ScLaSb [I4/mmm, no. 139] by r2SCAN+rVV10 => root-mean-square displacement of La along one axis at 298 K 0.089 angstrom, root-mean-square displacement of Sc along one axis at 298 K 0.107 angstrom, root-mean-square displacement of Sb along one axis at 298 K 0.087 angstrom
VAgCl5 [C2/c, no. 15] by r2SCAN+U+rVV10 => ΔHf -0.98 eV per atom
PtMnO4 [P2/m, no. 10] by r2SCAN meta-GGA => calculated bandgap energy 0.28 eV
Au2MgSiSSe3 [Cm, no. 8] by MACE-MPA-0 (machine-learned potential) => ΔHf -0.42 eV per atom
Sn2Mg3 [R-3c, no. 167] by r2SCAN meta-GGA => Sn 5s projected DOS at the Fermi level (states/eV per Sn atom) 0.016, Sn 5p projected DOS at the Fermi level (states/eV per Sn atom) 0.32
Rh3PdLa4 [Cm, no. 8] by r2SCAN meta-GGA => mean atomic volume 24.1 A^3/atom
cubic BN(100) grown on monoclinic Ca3WO6(001) by r2SCAN+rVV10 with HSE06 band edges => valence band offset (BN relative to Ca3WO6) 2.43 eV, conduction band offset (BN relative to Ca3WO6) 3.60 eV
CrW4NbTiTa [Cm, no. 8] by MACE-MPA-0 (machine-learned potential) => mean atomic volume 16.2 A^3/atom
Pd8In2Sn [C2/m] by r2SCAN meta-GGA => calculated bandgap energy 0.00 eV
KZnB3O6 [P-1] by r2SCAN meta-GGA => E above hull 6 meV per atom, cohesive energy per atom 5.86 eV per atom, ρ 2.86 g/cm³
Cu3Zn2Ga [Cmmm] by r2SCAN meta-GGA => average Bader volume per Cu atom 12.7 Å^3, average Bader volume per Zn atom 12.2 Å^3, average Bader volume per Ga atom 13.4 Å^3
WB2 on diamond(001) by r2SCAN meta-GGA => specific interfacial energy 3.10 J/m^2
Ce3LaN4 [Cmmm, no. 65] by HSE06 hybrid DFT => calculated bandgap energy 0.00 eV
TiCrYO5 [Pbam, no. 55], at 600 K by r2SCAN+U => grain-interior phonon thermal conductivity parallel to a at 100 nm grain size 2.0 W/mK, lattice thermal conductivity κL of an individual 100 nm crystallite along the b axis 3.3 W/mK, intragrain lattice thermal conductivity along c for a grain size of 100 nm 2.6 W/mK
Sc2SiS [R-3m, no. 166], at 300 K by r2SCAN meta-GGA => median mean free path of heat-carrying phonons 25 nm, median group velocity of heat-carrying phonons 3.2 km/s, median heat-carrier lifetime 7.0 ps
Ag3Mg5Ba2 [Ibam, no. 72] by r2SCAN meta-GGA => intraband plasma frequency 3.41 eV, square root of the mean-square Fermi velocity 4.26 ×10⁵ m/s, ρ·λ 20.7 ×10⁻¹⁶ Ω m², minimum plasma frequency 2.99 eV, ωp,max 3.61 eV, ρ0λ along the best axis 18.2 ×10⁻¹⁶ Ω m²
InLi3H6 [P21/c, no. 14] by r2SCAN shifted to the HSE06 gap => optical absorption edge at 1 μm⁻¹ (direct transitions only) 3.99 eV, calculated absorption onset relative to the band gap 0.34 eV, optical absorption edge at 10 μm⁻¹ (direct transitions only) 4.65 eV, α_dir(589 nm) 0.00 per μm, maximum theoretical PV efficiency for a 0.5-micrometer-thick absorber (direct absorption only) 0.0 %
BaYCuTeS2 [Cmcm] by r2SCAN+rVV10 => occupied Te 5s band center relative to the valence band maximum -11.17 eV, number of electrons in occupied 5p states per Te atom 4.9, occupied Te 5p band center relative to the valence band maximum -2.75 eV, number of electrons in occupied 3p states per S atom 5.0, occupied S 3p band center relative to the valence band maximum -3.19 eV
LuSi/SiGe(110) contact by r2SCAN with HSE06 band edges => Schottky barrier height for electrons 0.69 eV, Schottky barrier height for holes 0.34 eV
Fm-3m LaMg3(110) on R-3m Sb2Te3(0001) by r2SCAN+rVV10 (remark: this method failed a lab check: work of separation) => work of separation 1.35 J/m^2
Sc6MoAs2 [P-62m] by r2SCAN meta-GGA => Vzz(Mo) 11.7 ×10²¹ V/m², asymmetry parameter of the electric field gradient at Mo 0.00, modulus of the molybdenum nuclear quadrupole coupling e²Qq/h 6.21 MHz, highest NQR transition frequency for Mo 1.86 MHz, Vzz(As) 1.10 ×10²¹ V/m², asymmetry parameter of the electric field gradient at As 0.00
Al3Cu7Th2 [P2/m, no. 10], (010) surface plane by r2SCAN meta-GGA => surface energy per unit area 1.71 J/m^2
Sc5Zr5Bi6 [Amm2] by r2SCAN meta-GGA => bulk modulus B 85 GPa
Ba5W4O15 [P-3m1] by r2SCAN meta-GGA => modulus of rigidity 73 GPa, E 186 GPa